First-principles data

[DFT-r2SCAN] HfRh3Ga2 (P-3m1): energy above the ground-state hull = 33 meV atom⁻¹, cohesive energy (E_coh) = 5.59 eV per atom, N(EF) = 0.73 per eV per atom, bare Sommerfeld coefficient = 10.32 mJ/(mol K²), mass density = 11.77 g/cm3, formation energy with SOC = -0.863 eV per atom
[DFT-r2SCAN] Ba5AuIn4 (P4/mmm, No. 123): energy above the ground-state hull = 63 meV atom⁻¹, cohesive energy (E_coh) = 2.88 eV per atom, N(EF) = 0.68 per eV per atom, bare Sommerfeld coefficient = 16.1 mJ/(mol K²), mass density = 6.00 g/cm3, formation energy with SOC = -0.559 eV per atom
[PBEsol+DMFT] Zr4Fe7Ge6 (Im-3m, No. 229), +1.5% biaxial strain in the (001) plane: linear specific heat coefficient γ = 165.09 mJ/(mol K²)
[DFT-r2SCAN] Rh4IrPd (P4/mmm, No. 123): energy above the ground-state hull = 46 meV atom⁻¹, cohesive energy (E_coh) = 5.47 eV per atom, N(EF) = 1.44 per eV per atom, bare Sommerfeld coefficient = 20.28 mJ/(mol K²), mass density = 14.05 g/cm3, formation energy with SOC = 0.025 eV per atom
[r²SCAN+U] MnZrO3 (R3c, No. 161): constant-volume heat capacity at 50 K = 13.0 J/(mol K), constant-volume heat capacity at 100 K = 41.5 J/(mol K), constant-volume heat capacity at 200 K = 81.5 J/(mol K), constant-volume heat capacity at 298 K = 100.0 J/(mol K), constant-volume heat capacity at 600 K = 117.5 J/(mol K), constant-volume heat capacity at 1000 K = 122.0 J/(mol K)
[DFT-r2SCAN] BaSr11Al4O16F4 (P422): constant-volume heat capacity at 50 K = 155 J/(mol K), constant-volume heat capacity at 100 K = 385 J/(mol K), constant-volume heat capacity at 200 K = 626 J/(mol K), constant-volume heat capacity at 298 K = 734 J/(mol K), constant-volume heat capacity at 600 K = 846 J/(mol K), constant-volume heat capacity at 1000 K = 878 J/(mol K)
[r²SCAN+rVV10] amorphous Sn9Te74S17 (remark: a learned potential made the glass): phonon contribution to the entropy at 300 K = 5.76 k_B per atom, zero-point energy per atom = 20.5 meV atom⁻¹
[PBEsol+DMFT] FeV2Si2 (P4/mbm, No. 127): linear specific heat coefficient γ = 56.20 mJ/(mol K²)